First-principles data

When negative charge carriers (e⁻) in BeCu$_2$SiTe$_4$ [I$\bar{4}$2m, #121] is calculated with HSE06 with spin–orbit coupling, the peak relaxation-time-normalized power factor at 300 K with S at least 100 μV K⁻¹ in absolute value is 4.3 ×10¹⁰ W/(m K² s) and the peak relaxation-time-normalized power factor at 600 K with S at least 100 μV K⁻¹ in absolute value is 16 ×10¹⁰ W/(m K² s).
We ran HSE06 with spin–orbit coupling on p-type transport in calcium metagermanate perovskite [Pnma, #62] and found that its max. power factor/τ (T = 300 K) is 19 ×10¹⁰ W/(m K² s), its max. power factor/τ (T = 600 K) is 43 ×10¹⁰ W/(m K² s) and its max. power factor/τ (T = 900 K) is 51 ×10¹⁰ W/(m K² s).
We ran HSE06 with spin–orbit coupling on holes in SrY2F8 [C2/m] (remark: The holes are so heavy that they may hop rather than move in bands, which the calculation assumes) and found that its max. power factor/τ (T = 300 K) is 11 ×10¹⁰ W/(m K² s), its max. power factor/τ (T = 600 K) is 11 ×10¹⁰ W/(m K² s) and its max. power factor/τ (T = 900 K) is 12 ×10¹⁰ W/(m K² s).
When negative charge carriers (e⁻) in TiLa$_2$BaN$_4$ [Cmcm, #63] is calculated with HSE06 with spin–orbit coupling, the max. power factor/τ (T = 300 K) is 9.9 ×10¹⁰ W/(m K² s), the max. power factor/τ (T = 600 K) is 27 ×10¹⁰ W/(m K² s) and the max. power factor/τ (T = 900 K) is 44 ×10¹⁰ W/(m K² s).
We ran r2SCAN with spin–orbit coupling on p-type transport in Ca$_2$Ba$_2$P$_2$O [I4/mmm, #139] (remark: The undoped crystal's own electrons and holes change the coefficient by 10 μV/K or more up to 10¹⁸ per cm³ at 900 K, and the second set's often at heavier doping and lower temperature too. Those values hang on the gap, and on giving electrons and holes the same relaxation time. r2SCAN usually makes a gap too narrow. HSE06 gives these bands a gap of 1.09 eV) and found that its max. power factor/τ (T = 300 K) is 6.3 ×10¹⁰ W/(m K² s), its max. power factor/τ (T = 600 K) is 16 ×10¹⁰ W/(m K² s) and its max. power factor/τ (T = 900 K) is 33 ×10¹⁰ W/(m K² s).
When p-type transport in Mg$_2$BaP$_2$ [P$\bar{3}$m1, #164] is calculated with r2SCAN with spin–orbit coupling, the max. power factor/τ (T = 300 K) is 17 ×10¹⁰ W/(m K² s), the max. power factor/τ (T = 600 K) is 51 ×10¹⁰ W/(m K² s) and the max. power factor/τ (T = 900 K) is 89 ×10¹⁰ W/(m K² s).
When p-type transport in ZnLu$_2$O$_4$ [C2/m, #12] is calculated with r2SCAN with spin–orbit coupling, the max. power factor/τ (T = 300 K) is 11 ×10¹⁰ W/(m K² s), the max. power factor/τ (T = 600 K) is 19 ×10¹⁰ W/(m K² s) and the max. power factor/τ (T = 900 K) is 21 ×10¹⁰ W/(m K² s).
We ran r2SCAN with spin–orbit coupling on electrons in C6H16O4SSn [P-1] and found that its max. power factor/τ (T = 300 K) is 3.8 ×10¹⁰ W/(m K² s), its max. power factor/τ (T = 600 K) is 9.3 ×10¹⁰ W/(m K² s) and its max. power factor/τ (T = 900 K) is 13 ×10¹⁰ W/(m K² s).
When negative charge carriers (e⁻) in AgLaF$_4$ [P4/mmm, #123] is calculated with HSE06 with spin–orbit coupling, the max. power factor/τ (T = 300 K) is 3.2 ×10¹⁰ W/(m K² s), the max. power factor/τ (T = 600 K) is 8.7 ×10¹⁰ W/(m K² s) and the max. power factor/τ (T = 900 K) is 16 ×10¹⁰ W/(m K² s).
When holes in Na2MgPb [P63/mmc] is calculated with HSE06 with spin–orbit coupling, the max. power factor/τ (T = 300 K) is 1.8 ×10¹⁰ W/(m K² s), the max. power factor/τ (T = 600 K) is 6.4 ×10¹⁰ W/(m K² s) and the max. power factor/τ (T = 900 K) is 13 ×10¹⁰ W/(m K² s).
When p-type transport in In$_4$SeS$_5$ [Pmmn, #59] is calculated with r2SCAN with spin–orbit coupling (remark: The undoped crystal's own electrons and holes change the coefficient by 10 μV/K or more up to 10¹⁹ per cm³ at 900 K, and the second set's often at heavier doping and lower temperature too. Those values hang on the gap, and on giving electrons and holes the same relaxation time. r2SCAN usually makes a gap too narrow. HSE06 gives these bands a gap of 1.27 eV), the max. power factor/τ (T = 300 K) is 9.3 ×10¹⁰ W/(m K² s), the max. power factor/τ (T = 600 K) is 22 ×10¹⁰ W/(m K² s) and the max. power factor/τ (T = 900 K) is 29 ×10¹⁰ W/(m K² s).
We ran HSE06 with spin–orbit coupling on p-type transport in indium(II) sulfide [R$\bar{3}$m, #166] and found that its max. power factor/τ (T = 300 K) is 6.7 ×10¹⁰ W/(m K² s), its max. power factor/τ (T = 600 K) is 16 ×10¹⁰ W/(m K² s) and its max. power factor/τ (T = 900 K) is 26 ×10¹⁰ W/(m K² s).